* amorphous AlHfTaOx (Al:Hf:Ta = 78:16:6): r²SCAN+rVV10 (remark: a learned potential made the glass; this method failed its lab check; its conductivities tend to be low) AF thermal conductivity at room temperature 1.14 W/(m·K), α(300 K) 0.450 mm²/s
* amorphous Hf0.55Si0.36Ta0.09Ox: r²SCAN+rVV10 (remark: a learned potential made the glass; this method failed its lab check; its conductivities tend to be low) AF thermal conductivity at room temperature 0.599 W/(m·K), α(300 K) 0.281 mm²/s
* amorphous Ge–Se–S (11 at.% Ge, 81 at.% Se and 8 at.% S): r²SCAN+rVV10 (remark: a learned potential made the glass; this method failed its lab check; its conductivities tend to be low) AF thermal conductivity at room temperature 0.125 W/(m·K), α(300 K) 0.0992 mm²/s
* amorphous Sn–Ge–Sb–Te (15 at.% Sn, 22 at.% Ge, 27 at.% Sb and 36 at.% Te): r²SCAN+rVV10 (remark: a learned potential made the glass; this method failed its lab check; its conductivities tend to be low) AF thermal conductivity at room temperature 0.171 W/(m·K), α(300 K) 0.134 mm²/s
* amorphous silicon calcium yttrium oxynitride (Si0.66Ca0.21Y0.13O1.07N0.437): r²SCAN+rVV10 (remark: a learned potential made the glass; this method failed its lab check; its conductivities tend to be low) AF thermal conductivity at room temperature 0.877 W/(m·K), α(300 K) 0.430 mm²/s
* amorphous Sb–Se–S (38 at.% Sb, 57 at.% Se and 5 at.% S): r²SCAN+rVV10 (remark: a learned potential made the glass; this method failed its lab check; its conductivities tend to be low) AF thermal conductivity at room temperature 0.180 W/(m·K), α(300 K) 0.135 mm²/s
* amorphous SiCNH (atomic ratio Si:C:N:H = 49:12:15:24, 2.322 g/cm3): r²SCAN+rVV10 (remark: a learned potential made the glass; this method failed its lab check; its conductivities tend to be low) AF thermal conductivity at room temperature 0.713 W/(m·K), α(300 K) 0.380 mm²/s
* amorphous Al0.44Nb0.29Hf0.27Ox: r²SCAN+rVV10 (remark: a learned potential made the glass; this method failed its lab check; its conductivities tend to be low) AF thermal conductivity at room temperature 0.880 W/(m·K), α(300 K) 0.364 mm²/s
* amorphous Hf0.54Ti0.22Ta0.13Zr0.11Ox: r²SCAN+rVV10 (remark: a learned potential made the glass; this method failed its lab check; its conductivities tend to be low) AF thermal conductivity at room temperature 0.875 W/(m·K), α(300 K) 0.341 mm²/s
* amorphous aluminum hafnium oxynitride (Al0.82Hf0.18O0.667N0.615): r²SCAN+rVV10 (remark: a learned potential made the glass; this method failed its lab check; its conductivities tend to be low) AF thermal conductivity at room temperature 1.09 W/(m·K), α(300 K) 0.458 mm²/s
* amorphous La0.52Hf0.48Ox: r²SCAN+rVV10 (remark: a learned potential made the glass; this method failed its lab check; its conductivities tend to be low) AF thermal conductivity at room temperature 0.734 W/(m·K), α(300 K) 0.328 mm²/s
* amorphous Ge17Te45Se38: r²SCAN+rVV10 (remark: a learned potential made the glass; this method failed its lab check; its conductivities tend to be low) AF thermal conductivity at room temperature 0.122 W/(m·K), α(300 K) 0.102 mm²/s